Calculated properties

formula  space group  system  theory  total magnetic moment per atom [μ_B/atom]
N3 Pu1 Y2  #12  -  r²SCAN  0.0
sodium gallium iodide (NaGa<sub>2</sub>I<sub>8</sub>)  C2/m  -  r²SCAN+rVV10  0.1
vanadium fluoride (VF<sub>3</sub>)  -  two-dimensional crystal  r²SCAN  0.5
lanthanum magnesium manganese nitride (LaMg<sub>2</sub>MnN<sub>4</sub>)  Pmn2<sub>1</sub>  -  r²SCAN  0.2
Hf-Mo-Mn compound HfMoMn  Imma  -  r²SCAN  0.0
CoNiRh14  Amm2  -  r²SCAN  0.0
thorium silicide (Th<sub>2</sub>Si)  I4/mcm  -  r²SCAN  0.0
manganese indium gallium carbide (Mn<sub>6</sub>InGaC<sub>2</sub>)  Fm-3m  uniaxial strain ∥ [001]: +1%  PBEsol  0.8